We ran SCAN on zinc-blende InP (space group F-43m) (+3% uniaxial strain along [001]) and found that its directional harmonic mean hole mass ⟨1/m_h*⟩⁻¹ is 0.146 m_0, its elastic strain energy is 4.777 meV per atom and its uniaxial stress (tension positive) is 2.122 GPa. When unstrained InP (zincblende, F-43m) is measured, the hole mass is 0.6 m_e.

When CaZn2As2 (space group P-3m1) (pressure: 4 GPa) is calculated with PBEsol, the directional harmonic mean hole mass ⟨1/m_h*⟩⁻¹ is 0.153 m_0.